r²SCAN with HSE06 band edges run on MgGeN2 in Cm, Ge vacancy, site 2a at 0.75 0 0.27, in equilibrium with the phases into which the crystal would decompose (remark: further charges may be stable) finished: formation energy with Fermi level at valence band top (charge -4) = 15.88 eV
r²SCAN with HSE06 band edges run on ordered Ge0.25Si0.75O2 in P3221, O vacancy defect, site 6c at 0.21 0.64 0.8, in the growth that favours it most (remark: further charges may be stable) finished: formation energy with Fermi level at valence band top (charge +2) = -2.88 eV, formation energy with Fermi level at valence band top (charge +1) = 0.97 eV, formation energy with Fermi level at valence band top (charge 0) = 2.89 eV
r²SCAN with HSE06 band edges run on NaGaO2 in Pna21, Na on Ga's site, in the growth that favours it most finished: formation energy with Fermi level at valence band top (charge -1) = 4.88 eV, formation energy with Fermi level at valence band top (charge -2) = 8.32 eV
r²SCAN with HSE06 band edges run on Sr3B6O11F2 in P21, native F interstitial, in the growth that favours it most finished: formation energy with Fermi level at valence band top (charge 0) = 2.97 eV, formation energy with Fermi level at valence band top (charge -1) = 4.00 eV
r²SCAN with HSE06 band edges run on Ca2BiVO6 in Cmc21, O vacancy, site 8b at 0.15 0.5 0.75, in the growth that favours it most (remark: further charges may be stable) finished: formation energy with Fermi level at valence band top (charge +2) = -2.53 eV, formation energy with Fermi level at valence band top (charge +1) = -0.20 eV, formation energy with Fermi level at valence band top (charge 0) = 2.03 eV
r²SCAN with HSE06 band edges run on MgSc2Se4 spinel, Br on the Se site, in the growth that favours it most finished: formation energy with Fermi level at valence band top (charge +1) = -1.29 eV, formation energy with Fermi level at valence band top (charge 0) = 0.71 eV
r²SCAN with HSE06 band edges run on Ga4SnS7 in Pc, Ga vacancy defect, site 2a at 0.5 0.07 0.0, in the growth that favours it most (remark: further charges may be stable) finished: formation energy with Fermi level at valence band top (charge +3) = 1.37 eV, formation energy with Fermi level at valence band top (charge +2) = 1.68 eV, formation energy with Fermi level at valence band top (charge +1) = 1.97 eV, formation energy with Fermi level at valence band top (charge 0) = 2.87 eV, formation energy with Fermi level at valence band top (charge -1) = 3.42 eV, formation energy with Fermi level at valence band top (charge -2) = 4.75 eV
r²SCAN with HSE06 band edges run on Ru3Al2Si3 in P-1, interstitial H atom, in the growth that favours it most finished: formation energy with Fermi level at valence band top (charge +1) = 1.40 eV, formation energy with Fermi level at valence band top (charge 0) = 1.99 eV, formation energy with Fermi level at valence band top (charge -1) = 2.63 eV
r²SCAN+rVV10 with HSE06 band edges run on Ba6Te3SeS2 in C2/m, F on the Te site, site 4g at 0 0.34 0, in the growth that favours it most finished: formation energy with Fermi level at valence band top (charge +1) = -1.16 eV, formation energy with Fermi level at valence band top (charge 0) = 1.15 eV
r²SCAN with HSE06 band edges run on PtSnTe in Pca21, Br on Te's site, in the growth that favours it most (remark: further charges may be stable) finished: formation energy with Fermi level at valence band top (charge +1) = 0.63 eV, formation energy with Fermi level at valence band top (charge 0) = 0.79 eV
r²SCAN with HSE06 band edges run on alumotantite (AlTaO4), native Al interstitial, in the growth that favours it most (remark: further charges may be stable) finished: formation energy with Fermi level at valence band top (charge +3) = -9.73 eV, formation energy with Fermi level at valence band top (charge +2) = -5.54 eV
r²SCAN with HSE06 band edges run on ScVO2(SeO3)2 in P21/c, native O interstitial, in the growth that favours it most (remark: further charges may be stable) finished: formation energy with Fermi level at valence band top (charge 0) = 1.45 eV, formation energy with Fermi level at valence band top (charge -2) = 7.17 eV
r²SCAN with HSE06 band edges run on ordered Mg0.75Hg0.25S in P-43m, interstitial H atom, in the growth that favours it most (remark: further charges may be stable) finished: formation energy with Fermi level at valence band top (charge +1) = -0.45 eV, formation energy with Fermi level at valence band top (charge -1) = 4.41 eV
r²SCAN with HSE06 band edges run on ordered Sn0.5Ge0.5O2 in Cmmm, Cl on the O site, site 4i at 0 0.32 0, in the growth that favours it most (remark: further charges may be stable) finished: formation energy with Fermi level at valence band top (charge 0) = 2.95 eV
r²SCAN with HSE06 band edges run on ordered MgSn0.5Si0.5P2 in I-4, Mg vacancy defect, site 2c at 0 0.5 0.25, in the growth that favours it most (remark: further charges may be stable) finished: formation energy with Fermi level at valence band top (charge -2) = 4.87 eV
r²SCAN with HSE06 band edges run on Ag3P11 in Cm, Ge on the P site, site 4b at 0.33 0.28 0.27, in the growth that favours it most finished: formation energy with Fermi level at valence band top (charge 0) = 1.06 eV, formation energy with Fermi level at valence band top (charge -1) = 1.10 eV